Computed values

When Li2BaNb2O7 (#139) is calculated with r2SCAN meta-GGA, the E_f is -2.97 eV/atom. When SmZn5 (#191) is calculated with r2SCAN meta-GGA, the C_abs/V of a small sphere in water (400–700 nm) is 11 μm²/μm³ and the C_abs/V of a small sphere in water (700–1350 nm) is 5.7 μm²/μm³.